DFT results

Within r²SCAN, Sc4Zr (space group I4/m) is found to have an E above hull of 75 meV/atom, an atomization energy per atom of 4.29 eV/atom, a DOS at E_F of 1.23 per eV per atom, a band-structure Sommerfeld coefficient γ_band of 14.55 mJ/(mol K²) and a density ρ of 3.68 g/cm3.
Sc2IrPtAl4 (space group Amm2) was studied in r²SCAN, where its E above hull equals 40 meV/atom, its atomization energy per atom equals 5.38 eV/atom, its DOS at E_F equals 0.52 per eV per atom, its band-structure Sommerfeld coefficient γ_band equals 9.76 mJ/(mol K²), its density ρ equals 7.03 g/cm3 and its DFT+SOC formation energy equals -0.973 eV/atom.
Within r²SCAN, ScMgIr4 (space group F-43m) is found to have an E above hull of 56 meV/atom, an atomization energy per atom of 6.25 eV/atom, a DOS at E_F of 0.86 per eV per atom, a band-structure Sommerfeld coefficient γ_band of 12.18 mJ/(mol K²), a density ρ of 14.1 g/cm3 and a DFT+SOC formation energy of -0.558 eV/atom.
Within r²SCAN, MnPt2Au6 (space group C2/m) is found to have an E above hull of 61 meV/atom, an atomization energy per atom of 4.04 eV/atom, a DOS at E_F of 0.28 per eV per atom, a band-structure Sommerfeld coefficient γ_band of 6.03 mJ/(mol K²), a density ρ of 17.98 g/cm3 and a DFT+SOC formation energy of -0.138 eV/atom.
Within r²SCAN, NbNi6Cu (space group P-6m2) is found to have an E above hull of 77 meV/atom, an atomization energy per atom of 4.84 eV/atom, a DOS at E_F of 0.64 per eV per atom, a band-structure Sommerfeld coefficient γ_band of 12.00 mJ/(mol K²) and a density ρ of 9.28 g/cm3.
Sr3Ir7Zn2 (space group R-3m) was studied in r²SCAN, where its E above hull equals 0.0 meV/atom, its atomization energy per atom equals 5.21 eV/atom, its DOS at E_F equals 0.65 per eV per atom, its band-structure Sommerfeld coefficient γ_band equals 18.2 mJ/(mol K²), its density ρ equals 13.24 g/cm3 and its DFT+SOC formation energy equals -0.362 eV/atom.
Within r²SCAN, Zr3TcZn2 (space group P4/mmm) is found to have an E above hull of 0.0 meV/atom, an atomization energy per atom of 4.77 eV/atom, a DOS at E_F of 0.55 per eV per atom, a band-structure Sommerfeld coefficient γ_band of 7.74 mJ/(mol K²) and a density ρ of 7.64 g/cm3.
Y8C3NSe3 (space group R-3m) was studied in r²SCAN, where its E above hull equals 31 meV/atom, its atomization energy per atom equals 5.90 eV/atom, its DOS at E_F equals 0.25 per eV per atom, its band-structure Sommerfeld coefficient γ_band equals 8.7 mJ/(mol K²) and its density ρ equals 5.34 g/cm3.